* Pt2AuIn2 (space group Immm): r2SCAN lightness in the CIE L*a*b* color space 75, CIELAB a* 1, CIELAB b* (+ yellow, − blue) -4, colour coordinate C* (CIELAB) 4
* V-Fe-Ru-Ir compound VFeRuIr (space group Pmmm): r2SCAN lightness in the CIE L*a*b* color space 84, CIELAB a* 1, CIELAB b* (+ yellow, − blue) -2, colour coordinate C* (CIELAB) 2
* Th8Al4H11 (thorium aluminum hydride) (space group P-42m): r2SCAN lightness in the CIE L*a*b* color space 82, CIELAB a* 0.00, CIELAB b* (+ yellow, − blue) 2, colour coordinate C* (CIELAB) 2
* Sr-Zn-In compound SrZnIn3 (space group I4mm): r2SCAN lightness in the CIE L*a*b* color space 81, CIELAB a* 3, CIELAB b* (+ yellow, − blue) -7, colour coordinate C* (CIELAB) 8
* Rh3CuGa2 (space group P-3m1): r2SCAN lightness in the CIE L*a*b* color space 77, CIELAB a* -1, CIELAB b* (+ yellow, − blue) 1, colour coordinate C* (CIELAB) 1
* Mg-Ti-Ag compound MgTiAg2 (space group Fm-3m): r2SCAN lightness in the CIE L*a*b* color space 78, CIELAB a* -1, CIELAB b* (+ yellow, − blue) 8, colour coordinate C* (CIELAB) 8
* Ni5ZnB2 (space group Immm): r2SCAN lightness in the CIE L*a*b* color space 78, CIELAB a* 5, CIELAB b* (+ yellow, − blue) 4, colour coordinate C* (CIELAB) 6
* Y7In3N2 (yttrium indium nitride) (space group Cmmm): r2SCAN lightness in the CIE L*a*b* color space 76, CIELAB a* 2, CIELAB b* (+ yellow, − blue) 0.00, colour coordinate C* (CIELAB) 2
* Li3Sc3SnGe2 (lithium scandium tin germanide) (space group P-62m): r2SCAN lightness in the CIE L*a*b* color space 77, CIELAB a* -3, CIELAB b* (+ yellow, − blue) 0.00, colour coordinate C* (CIELAB) 3
* Zr4InSnN2 (zirconium indium tin nitride) (space group P-6m2): r2SCAN lightness in the CIE L*a*b* color space 78, CIELAB a* 0.00, CIELAB b* (+ yellow, − blue) -1, colour coordinate C* (CIELAB) 1
* Mg-Ti-Rh-Ir compound MgTiRhIr (space group F-43m): r2SCAN lightness in the CIE L*a*b* color space 76, CIELAB a* 1, CIELAB b* (+ yellow, − blue) 1, colour coordinate C* (CIELAB) 1
* HfBe2 (space group P6/mmm): r2SCAN lightness in the CIE L*a*b* color space 79, CIELAB a* 0.00, CIELAB b* (+ yellow, − blue) 19, colour coordinate C* (CIELAB) 19